First-principles data

We ran r²SCAN on TlCsF4 in I41/a, No. 88 and found that its net moment is 0.00 μB/formula unit.
We ran r²SCAN on Fe2AlSn in P4/mmm and found that its total magnetic moment is 0.00 μB per formula unit.
We ran vdW-DF3-opt2 on Ge2Sb2Te5 in R-3m and found that its net magnetic moment is 0.00 μB per formula unit.
We ran r²SCAN on Mo3Er in P4/n, No. 85 (remark: 4f moments left out) and found that its net magnetic moment per f.u. is 0.00 Bohr magnetons.
When NbAlO3 in R-3, No. 148 is calculated with r²SCAN (remark: the magnetic order is undecided), the net moment per formula unit is 0.00 μB.
When W2PbO6 in Fm-3m, No. 225 is calculated with r²SCAN, the net magnetic moment is 0.00 μB per formula unit.
When SnCaO2F2 in P21/c, No. 14 is calculated with r2SCAN+rVV10, the total spin moment is 0.00 μB per formula unit.
We ran r²SCAN on Ni2Fe in I4/mmm, No. 139 and found that its magnetic moment per formula unit is 4.23 μB.